Calculations on RhSnPb [No. 32] (2 + 2 superlattice) with optPBE-vdW (remark: doubtful: it includes the strain energy of another functional's geometry) yield an energy of formation of -0.2 eV per atom.
With hybrid DFT (HSE06), we obtain for Y₂VO₄(PO₄) [No. 119] a calculated band gap of 4.7 eV.
Calculations on Sr₂BN₂Cl [No. 62] with DFT (r2SCAN) yield a highest mode slope of 10.9 cm-1/GPa, a highest mode Gruneisen parameter of 0.35, a least Gruneisen parameter of modes from 50 cm-1 of -1.0 and a bulk modulus of 57 GPa.
With hybrid DFT (HSE06), we obtain for AgH₂OCl [No. 51] a calculated band gap of 2.9 eV.
With PBEsol on HSE06 bands with spin–orbit coupling, we obtain for γ-InSe [R3m] a hole mobility at 300 K (in the basal plane) of 40.67 cm²/(V s), a hole mobility at 300 K (along c) of 298.1 cm²/(V s), a hole mobility at 300 K (in the strained plane, on average) of 40.67 cm²/(V s) and a hole mobility at 300 K (normal to the strained plane) of 298.1 cm²/(V s). Experiment gives InSe (phase not stated) a hole mobility of 5 cm²/(V s).
With hybrid DFT (HSE06), we obtain for CaSiAs2 [I-42d] a calculated least direct gap of 2.09 eV and a calculated band gap with spin-orbit coupling of 1.53 eV.
Calculations on LBO (LiB₃O₅) with DFT (r2SCAN) yield a cohesive energy of 6.40 eV per atom.
Calculations on BaAu₄Ga₄ [No. 87] with DFT (r2SCAN) yield a bulk modulus of 74 GPa.
Calculations on BaCu₃O₄ [No. 65] with PBEsol+U yield a strongest infrared line of 523 cm-1, a strongest infrared line's intensity of 1812 km/mol, a total infrared intensity of 4148 km/mol and a highest polar longitudinal frequency of 611 cm-1.
With DFT (r2SCAN), we obtain for Sn₃(AsO₄)F₃ [No. 146] an elastic constant (C15) of 2.7 GPa.
Calculations on Ca2PtZn3Ge4 [P-4m2] with DFT (r2SCAN) yield an electrons per atom (filled shells, Pt 5d) of 9.1, a band centre from the Fermi level (filled shells, Pt 5d) of -3.51 eV, an electrons per atom (filled shells, Zn 3d) of 9.9, a band centre from the Fermi level (filled shells, Zn 3d) of -7.85 eV, an electrons per atom (filled shells, Ge 4s) of 1.7 and a band centre from the Fermi level (filled shells, Ge 4s) of -8.77 eV.
Calculations on GaSbOS₂ [No. 129] with r2SCAN+D3(BJ) yield a lowest optical phonon at the zone centre (negative if imaginary) of -127.1 cm⁻¹.